Computed values

compound, symmetry, method, result
RbCdSbF6, P3, DFT (r2SCAN), electron DOS effective mass 4.0 m_e; N_C (300 K) 2e+20 cm⁻³; gap to the next-higher conduction band 1.11 eV; effective mass of holes 7.9 m_e; m_dh* 14 m_e; effective valence band density of states (300 K) 1.3e+21 cm⁻³
lanthanum copper aluminum sulfide (LaCu2AlS4), I222, DFT (r2SCAN), electron DOS effective mass 2.4 m_e; N_C (300 K) 9.5e+19 cm⁻³; gap to the next-higher conduction band 0.26 eV; effective mass of holes 0.47 m_e; m_dh* 0.47 m_e; effective valence band density of states (300 K) 8e+18 cm⁻³
cesium rubidium cadmium phosphide (Cs2Rb2CdP2), R-3m, r2SCAN+rVV10, electron DOS effective mass 0.31 m_e; N_C (300 K) 4.3e+18 cm⁻³; gap to the next-higher conduction band 1.42 eV; effective mass of holes 1.6 m_e; m_dh* 3.2 m_e; effective valence band density of states (300 K) 1.4e+20 cm⁻³
α-MgCl2, R-3m, r2SCAN+rVV10, electron DOS effective mass 0.38 m_e; N_C (300 K) 5.9e+18 cm⁻³; gap to the next-higher conduction band 1.23 eV; effective mass of holes 1.6 m_e; m_dh* 3.2 m_e; effective valence band density of states (300 K) 1.4e+20 cm⁻³
SrCa3La2Sb2O12, P1, DFT (r2SCAN), electron DOS effective mass 0.63 m_e; N_C (300 K) 1.3e+19 cm⁻³; gap to the next-higher conduction band 0.20 eV; effective mass of holes 5.4 m_e; m_dh* 6.6 m_e; effective valence band density of states (300 K) 4.3e+20 cm⁻³
K2Fe(SO4)2·2H2O, P-1, r2SCAN+U, electron DOS effective mass 27 m_e; N_C (300 K) 3.5e+21 cm⁻³; separation between the lowest conduction band and the next one of the same spin 0.02 eV; m_dh* 27 m_e; effective valence band density of states (300 K) 3.5e+21 cm⁻³; separation of the two highest valence bands in the VBM spin channel 1.23 eV
Rb2Ac2PaS6, C2/m, r2SCAN+rVV10, electron DOS effective mass 4.9 m_e; N_C (300 K) 2.7e+20 cm⁻³; separation between the lowest conduction band and the next one of the same spin 0.00 eV; separation between the spin-up and spin-down conduction band minima 0.11 eV; m_dh* 11 m_e; effective valence band density of states (300 K) 9.6e+20 cm⁻³
MgPo, F-43m, r2SCAN+rVV10, electron DOS effective mass 0.11 m_e; N_C (300 K) 9.8e+17 cm⁻³; gap to the next-higher conduction band 3.78 eV; effective mass of holes 0.83 m_e; m_dh* 3.0 m_e; effective valence band density of states (300 K) 1.3e+20 cm⁻³
sodium strontium scandium fluoride (NaSrScF6), P-31c, DFT (r2SCAN), electron DOS effective mass 23 m_e; N_C (300 K) 2.8e+21 cm⁻³; gap to the next-higher conduction band 0.00 eV; effective mass of holes 27 m_e; m_dh* 37 m_e; effective valence band density of states (300 K) 5.5e+21 cm⁻³
cesium aluminum fluoride (Cs3Al2F9), P63/mmc, DFT (r2SCAN), electron DOS effective mass 0.49 m_e; N_C (300 K) 8.6e+18 cm⁻³; gap to the next-higher conduction band 0.65 eV; effective mass of holes 13 m_e; m_dh* 16 m_e; effective valence band density of states (300 K) 1.6e+21 cm⁻³
Cu6IrO8Br, Fm-3m, DFT (r2SCAN), electron DOS effective mass 7.2 m_e; N_C (300 K) 4.9e+20 cm⁻³; separation between the lowest conduction band and the next one of the same spin 0.00 eV; effective mass of holes 1.3 m_e; m_dh* 1.6 m_e; effective valence band density of states (300 K) 4.9e+19 cm⁻³
rubidium praseodymium sulfide (RbPrS2), R-3m, r2SCAN+rVV10, electron DOS effective mass 1.4 m_e; N_C (300 K) 4e+19 cm⁻³; gap to the next-higher conduction band 2.45 eV; effective mass of holes 0.96 m_e; m_dh* 1.8 m_e; effective valence band density of states (300 K) 6.3e+19 cm⁻³
(N2H5)(H2PO4), P212121, r2SCAN+rVV10, electron DOS effective mass 0.77 m_e; N_C (300 K) 1.7e+19 cm⁻³; gap to the next-higher conduction band 1.08 eV; effective mass of holes 13 m_e; m_dh* 15 m_e; effective valence band density of states (300 K) 1.4e+21 cm⁻³
KCuHfSeS2, Cmcm, DFT (r2SCAN), electron DOS effective mass 2.3 m_e; N_C (300 K) 8.9e+19 cm⁻³; gap to the next-higher conduction band 0.00 eV; effective mass of holes 0.57 m_e; m_dh* 1.4 m_e; effective valence band density of states (300 K) 4e+19 cm⁻³
zinc chloride (ZnCl6), P-1, r2SCAN+rVV10, electron DOS effective mass 2.6 m_e; N_C (300 K) 1.1e+20 cm⁻³; gap to the next-higher conduction band 0.48 eV; effective mass of holes 1.9 m_e; m_dh* 4.8 m_e; effective valence band density of states (300 K) 2.6e+20 cm⁻³
RbNiVO4, R-3, r2SCAN+U, electron DOS effective mass 11 m_e; N_C (300 K) 8.7e+20 cm⁻³; separation between the lowest conduction band and the next one of the same spin 0.30 eV; effective mass of holes 3.3 m_e; m_dh* 6.9 m_e; effective valence band density of states (300 K) 4.5e+20 cm⁻³
C14H15IO4S, P-1, r2SCAN+rVV10, electron DOS effective mass 4.2 m_e; N_C (300 K) 2.2e+20 cm⁻³; gap to the next-higher conduction band 0.05 eV; effective mass of holes 7.5 m_e; m_dh* 6.8 m_e; effective valence band density of states (300 K) 4.4e+20 cm⁻³
lanthanum scandium selenide (La3ScSe6), Cmc21, r2SCAN+rVV10, electron DOS effective mass 3.9 m_e; N_C (300 K) 1.9e+20 cm⁻³; gap to the next-higher conduction band 0.03 eV; effective mass of holes 2.4 m_e; m_dh* 4.6 m_e; effective valence band density of states (300 K) 2.4e+20 cm⁻³
Sn4OS3, Pmn21, r2SCAN+rVV10, electron DOS effective mass 1.0 m_e; N_C (300 K) 2.5e+19 cm⁻³; gap to the next-higher conduction band 0.13 eV; effective mass of holes 0.51 m_e; m_dh* 0.98 m_e; effective valence band density of states (300 K) 2.4e+19 cm⁻³
strontium magnesium antimonide (Sr2Mg2Sb3), C2/m, r2SCAN+rVV10, electron DOS effective mass 0.76 m_e; N_C (300 K) 1.7e+19 cm⁻³; gap to the next-higher conduction band 0.60 eV; effective mass of holes 0.44 m_e; m_dh* 0.95 m_e; effective valence band density of states (300 K) 2.3e+19 cm⁻³
In3PaF8, Pm-3m, DFT (r2SCAN), electron DOS effective mass 1.6 m_e; N_C (300 K) 5e+19 cm⁻³; gap to the next-higher conduction band 0.08 eV; effective mass of holes 6.7 m_e; m_dh* 14 m_e; effective valence band density of states (300 K) 1.3e+21 cm⁻³
Mn2(BO3)F, Pnma, r2SCAN+U, electron DOS effective mass 0.47 m_e; N_C (300 K) 8.1e+18 cm⁻³; separation between the lowest conduction band and the next one of the same spin 1.20 eV; effective mass of holes 2.7 m_e; m_dh* 6.0 m_e; effective valence band density of states (300 K) 3.7e+20 cm⁻³
lithium neptunium sulfide (Li8NpS6), R-3, DFT (r2SCAN), electron DOS effective mass 3.5 m_e; N_C (300 K) 1.6e+20 cm⁻³; separation between the lowest conduction band and the next one of the same spin 0.05 eV; separation between the spin-up and spin-down conduction band minima 0.66 eV; effective mass of holes 8.0 m_e; m_dh* 9.1 m_e
C28H26CuN4O10, P-1, r2SCAN+rVV10, electron DOS effective mass 12 m_e; N_C (300 K) 1e+21 cm⁻³; separation between the lowest conduction band and the next one of the same spin 0.48 eV; separation between the spin-up and spin-down conduction band minima 0.47 eV; m_dh* 13 m_e; effective valence band density of states (300 K) 1.2e+21 cm⁻³
Li3V2O2(PO4)2, P-1, r2SCAN+U, electron DOS effective mass 3.6 m_e; N_C (300 K) 1.7e+20 cm⁻³; separation between the lowest conduction band and the next one of the same spin 0.06 eV; separation between the spin-up and spin-down conduction band minima 1.06 eV; effective mass of holes 1.7 m_e; m_dh* 3.5 m_e
zinc manganese indium bromide (ZnMnIn2Br6), P1, r2SCAN+U+rVV10, electron DOS effective mass 2.3 m_e; N_C (300 K) 8.5e+19 cm⁻³; separation between the lowest conduction band and the next one of the same spin 0.05 eV; effective mass of holes 5.2 m_e; m_dh* 7.6 m_e; effective valence band density of states (300 K) 5.3e+20 cm⁻³
Na2Ce(CO3)(PO4), P21/m, r2SCAN+U, electron DOS effective mass 15 m_e; N_C (300 K) 1.5e+21 cm⁻³; separation between the lowest conduction band and the next one of the same spin 0.00 eV; separation between the spin-up and spin-down conduction band minima 0.72 eV; m_dh* 14 m_e; effective valence band density of states (300 K) 1.3e+21 cm⁻³
CaSi(PO4)2, C2/m, DFT (r2SCAN), electron DOS effective mass 0.54 m_e; N_C (300 K) 9.9e+18 cm⁻³; gap to the next-higher conduction band 0.90 eV; effective mass of holes 1.8 m_e; m_dh* 3.3 m_e; effective valence band density of states (300 K) 1.5e+20 cm⁻³
silver nickel fluoride (Ag2NiF8), P21/c, r2SCAN+U, electron DOS effective mass 2.8 m_e; N_C (300 K) 1.2e+20 cm⁻³; separation between the lowest conduction band and the next one of the same spin 0.00 eV; effective mass of holes 5.7 m_e; m_dh* 5.6 m_e; effective valence band density of states (300 K) 3.3e+20 cm⁻³
Y3BiS6, P21/m, DFT (r2SCAN), electron DOS effective mass 2.3 m_e; N_C (300 K) 8.7e+19 cm⁻³; gap to the next-higher conduction band 0.13 eV; effective mass of holes 1.7 m_e; m_dh* 2.1 m_e; effective valence band density of states (300 K) 7.5e+19 cm⁻³
C30H30Dy2N2O16, P-1, r2SCAN+rVV10, electron DOS effective mass 12 m_e; N_C (300 K) 9.9e+20 cm⁻³; gap to the next-higher conduction band 0.07 eV; effective mass of holes 15 m_e; m_dh* 11 m_e; effective valence band density of states (300 K) 9.1e+20 cm⁻³
Nd3O3(PO4), C2/m, DFT (r2SCAN), electron DOS effective mass 0.76 m_e; N_C (300 K) 1.7e+19 cm⁻³; gap to the next-higher conduction band 0.41 eV; effective mass of holes 4.4 m_e; m_dh* 10 m_e; effective valence band density of states (300 K) 7.9e+20 cm⁻³